At the GGA-PBE level, Pb$_2$HfTiO$_6$ in P4/mmm shows a volume of the conventional unit cell of 134.6 Å³, a number of formula units Z of 1 and a volume per atom of 13.46 Å³. At the MACE-MPA-0 (machine-learned potential) level, V$_3$WNi$_3$Si$_5$ in R3m shows a volume of the conventional unit cell (hexagonal axes, 36 atoms) of 506.7 Å³. At the HSE06 hybrid DFT level, chalcopyrite MgGeAs$_2$ shows a unit-cell volume (16 atoms) of 395.5 Å³. According to DFT-LDA, La$_2$GaNiB$_2$N$_2$ in P$\bar{4}$m2 has a cell volume (8 atoms) of 104.1 Å³ and a volume per atom of 13.01 Å³. At the r2SCAN meta-GGA level, La$_2$AsN in P4/mmm shows a unit cell volume (Z = 1) of 98.69 Å³. According to GGA-PBE, BaCaGa$_4$O$_8$ in Imm2 has a cell volume of 404.6 Å³, a number of formula units Z of 2 and a volume per atom of 14.45 Å³. According to HSE06 hybrid DFT, Th$_2$AsON in Cmmm has a volume of the conventional unit cell (Z = 8) of 782.0 Å³. According to MACE-MPA-0 (machine-learned potential), TlBiTeSe in C2/m has a volume of the unit cell of 537.8 Å³, a number of formula units Z of 4 and a volume per atom of 33.61 Å³. At the DFT-LDA level, RuCuAl2 in P4/mmm shows a volume of the conventional unit cell (Z = 1) of 50.78 Å³. At the GGA-PBEsol level, Cd$_3$Zn$_4$Se$_7$ in R3m shows a volume of the unit cell (hexagonal axes) of 1039 Å³ and a number of atoms in the cell of 42. According to PET-OMat-S (machine-learned potential), Al$_3$AsSb$_2$ in I$\bar{4}$m2 has a unit cell volume of 334.6 Å³, a number of formula units Z of 2 and a volume per atom of 27.88 Å³. At the r2SCAN meta-GGA level, PbHfGeO$_5$ in P$\bar{1}$ shows a volume of the conventional unit cell (16 atoms) of 224.5 Å³ and a volume per atom of 14.03 Å³. At the GGA-PBEsol level, Lu3S4 in C2/m shows a unit cell volume (Z = 2) of 302.8 Å³. According to r2SCAN+rVV10, NaCl-type TlI has a conventional cell volume (8 atoms) of 336.2 Å³ and a volume per atom of 42.02 Å³. At the r2SCAN meta-GGA level, HgSi$_{29}$N$_{40}$ in Pm shows a unit-cell volume (70 atoms) of 744.1 Å³. At the r2SCAN meta-GGA level, MgCd$_4$S$_2$Te$_3$ in R3m shows a unit-cell volume (hexagonal axes, 30 atoms) of 920.6 Å³. According to r2SCAN meta-GGA, MgNbRh2 in Fm-3m has a volume of the conventional unit cell (16 atoms) of 245.0 Å³. At the PET-OMat-S (machine-learned potential) level, NiAu2In4 in R-3m shows a unit-cell volume (hexagonal axes, Z = 3) of 468.2 Å³. According to r2SCAN meta-GGA, Tm2Co7B3 in P6/mmm has a unit cell volume of 270.2 Å³ and a number of formula units Z of 2. According to PET-OMat-S (machine-learned potential), Fe6AlSi in P4/mmm has a unit cell volume of 94.29 Å³ and a number of atoms in the cell of 8. According to SCAN+rVV10, YAg$_4$In in F$\bar{4}$3m has a volume of the unit cell of 469.0 Å³ and a number of atoms in the cell of 24. At the r2SCAN meta-GGA level, Mn$_3$Ta$_6$O$_{11}$ in P$\bar{3}$m1 shows a unit cell volume of 243.2 Å³ and a number of atoms in the cell of 20. At the r2SCAN meta-GGA level, Ta$_3$S$_4$ in P6$_3$/m shows a cell volume (Z = 2) of 268.4 Å³. According to r2SCAN meta-GGA, Ca$_3$Zn$_4$Sn$_2$ in C2/m has a cell volume (Z = 2) of 416.9 Å³.